Computed values

* Ni6GeSb [P4/mmm]: DFT-r2SCAN colour CIELAB (L*) 84, colour CIELAB (a*) 0.00, colour CIELAB (b*) 10, colour CIELAB (C*) 10
* Ba₁₂Au₆Zn [Im3̄]: DFT-r2SCAN sizes of spin moments (with spin-orbit coupling, Zn) 0.53 μB, net spin moment (with spin-orbit coupling) 2.29 μB per formula unit
* TiCu2Al [Fm-3m], +1% biaxial strain in the (110) plane: DFT-PBEsol lowest optical phonon at the zone centre (negative if imaginary) 132.8 cm⁻¹
* SrPuO2(TeO3)2 [C2/m]: r2SCAN+rVV10 electrons per atom (filled shells, Te 5p) 1.9, band centre from the valence band top (filled shells, Te 5p) -3.92 eV, electrons per atom (filled shells, O 2p) 4.8, band centre from the valence band top (filled shells, O 2p) -2.58 eV
* Rb3Ba2UO6 [C2/m]: DFT-HSE06 sizes of the largest moments within atomic spheres (U) 0.90 μB
* BaVSi₂O₇ [Cmcm], temp. 300 K: r2SCAN+U frequency below which heat is carried (50%) 68 cm-1, frequency below which heat is carried (90%) 339 cm-1
* alpha-PdSn₂: DFT-r2SCAN reflectance (450 nm) 66 %, reflectance (550 nm) 66 %, reflectance (633 nm) 63 %, reflectance (650 nm) 63 %
* Eu₂PI(101̄4) slab [R3̄m], terminated by Eu over PI: r2SCAN+rVV10 moment within spheres of topmost atoms (Eu) 6.85 μB
* SrCaMg₂In₂ [P3̄m1]: DFT-r2SCAN permittivity at 633 nm (ε1) -5.5, permittivity at 633 nm (ε2) 18
* Cu₆TaNbTe₈ [P4̄m2]: r2SCAN+rVV10 energy above hull 0.0 meV/atom, cohesive energy 4.06 eV/atom, density 6.77 g/cm³, formation energy with spin-orbit coupling -0.306 eV/atom
* NaBi₂TaO₆ [R3], biaxially strained by +1.5% in the (101̄0) plane: DFT-r2SCAN lowest optical phonon at the zone centre (negative if imaginary) 72.83 cm⁻¹, mean electronic relative permittivity 4.970, long-wavelength refractive index (mean over directions) 2.229
* Ba3AsClBr2 [P4/mmm], on the lattice of Sr3AsClBr2: revPBE0 calculated smallest direct gap 1.822 eV
* L10 PtMn: DFT-PBEsol (remark: doubtful: the run may have ended in a false, metastable or unconverged electronic or spin state) density of states within about 0.4 eV of the Fermi level 0.627 states/eV per atom, magnetocrystalline anisotropy (positive for an easy axis) -0.303 meV/atom, magnetocrystalline anisotropy per volume (positive for an easy axis) -3.498 MJ/m³
* TlLu(CO₃)₂ [C2/c]: DFT-HSE06 calculated least direct gap 5.99 eV, calculated band gap with spin-orbit coupling 5.49 eV, calculated least direct gap with spin-orbit coupling 5.68 eV
* La5Ga2Bi [I4/mcm]: DFT-r2SCAN (remark: metallic, and in good metals electrons carry most of the heat) bulk over shear modulus 1.88, longitudinal sound speed 3.23 km/s, transverse sound speed 1.80 km/s, mean sound speed 2.01 km/s, Debye temperature 189 K, minimum lattice thermal conductivity 0.38 W/(m K)
* SrS2 [I4/mcm], As on S's site: r2SCAN with HSE06 band edges unpaired electrons (charge 0) 1, unpaired electrons (charge -1) 0.00
* K₂Sm₂NpSe₆ [C2/m]: r2SCAN+rVV10 shifted to the HSE06 gap (remark: 4f levels left out) calculated onset above band gap 0.18 eV, onset of direct absorption at 10 per μm 3.04 eV, direct absorption at 589 nm 0.00 per μm, efficiency of an ideal solar cell 0.5 μm thick by direct absorption 9.5 %
* Au₂ZnSb [C2/m]: DFT-r2SCAN states at the Fermi level 0.35 per eV per atom
* Y2TeS [R3m]: DFT-HSE06 calculated band gap with spin-orbit coupling 0.00 eV
* C₂₀H₁₃BrO₅ [P1̄]: r2SCAN+rVV10 distance to the next valence band 0.00 eV
* Cu₂SnSiH₁₂ [P1̄]: SevenNet-0 (machine-learned potential) shear modulus (Hill average) 25.23 GPa, Young's modulus (Hill average) 63.68 GPa, Poisson's ratio (Hill average) 0.262, longitudinal speed of sound in a polycrystal 4.755 km/s, transverse speed of sound in a polycrystal 2.700 km/s, elastic Debye temperature 436.6 K
* SrMg₂Bi₂ [P3̄m1], temp. 600 K: r2SCAN+rVV10 median free path (heat carriers) 21 nm, median speed (heat carriers) 1.6 km/s, median lifetime (heat carriers) 13 ps
* Rb₅O₂Br [Cmcm]: r2SCAN+rVV10 energy above hull 55 meV/atom, cohesive energy 2.71 eV/atom, density 3.60 g/cm³
* FePdPt2 [P4/mmm], +1.5% uniaxial strain along [110]: EAM (force field) lowest optical phonon at the zone centre (negative if imaginary) 110.0 cm⁻¹
* Sr2RhRuO6 [R-3]: DFT-r2SCAN rms displacement at 298 K (O, c) 0.103 Å, rms displacement at 298 K (O, perpendicular to c) 0.086 Å
* NbMoCN [R3m], cell parameters taken from NbZrCN: TM density of states within about 0.2 eV of the Fermi level 0.432 states/eV per atom, mean Fermi velocity 4.712 10⁵ m/s
* TaNiSe3 [Ama2]: DFT-HSE06 calculated band gap with spin-orbit coupling 0.00 eV
* Li₂Ca₂Ta₃O₁₀(101) slab [I4/mmm]: DFT-r2SCAN (remark: perhaps lowered by a distortion) surface energy 1.0 J/m²
* CaMgPt₂Si₂(0001) slab [P3̄m1], terminated by Ca over PtSi: DFT-r2SCAN work function 3.1 eV
* C₁₀H₁₂P₂O₄ [P1̄], pressure: 1 GPa: HSE06+D3 calculated smallest direct gap 4.722 eV, hole mass (harmonic mean over directions) 1.966 m_e
* Sr2CdWO6 [P21/c]: DFT-r2SCAN mean on site force constant (Sr) 109 N/m, mean on site force constant (Cd) 152 N/m, mean on site force constant (W) 594 N/m, mean on site force constant (O) 190 N/m
* MnRu₂ [Cm]: DFT-r2SCAN mean Bader basin volume (Mn) 10.8 Å³, mean Bader basin volume (Ru) 14.8 Å³